Computed values

DFT-HSE06 run on SrLa2H8 [Immm] finished: computed minimum vertical gap between the valence and conduction bands = 2.92 eV, mass density = 4.64 g/cc, ΔE vs. competing phases = -6 meV/atom
DFT-HSE06 run on cubic Cs2KAgCl6 [Fm-3m] finished: computed minimum vertical gap between the valence and conduction bands = 1.58 eV
PBE0 run on cubic potassium cadmium fluoride finished: computed minimum vertical gap between the valence and conduction bands = 7.71 eV, mass density = 4.03 g/cc, ΔE vs. competing phases = 24 meV/atom
DFT-HSE06 run on hexagonal KCuSe [P6_3/mmc] finished: computed minimum vertical gap between the valence and conduction bands = 1.42 eV
DFT-HSE06 run on α-titanium nitride iodide finished: computed minimum vertical gap between the valence and conduction bands = 0.55 eV
DFT-HSE06 run on Rb2LiVO4 [Cc] finished: computed minimum vertical gap between the valence and conduction bands = 5.59 eV
DFT-r2SCAN run on trigonal CuZn3RhO5 [P3m1] finished: computed minimum vertical gap between the valence and conduction bands = 1.10 eV
DFT-HSE06 run on orthorhombic Cs5Pb3F11 [Ima2] finished: computed minimum vertical gap between the valence and conduction bands = 5.03 eV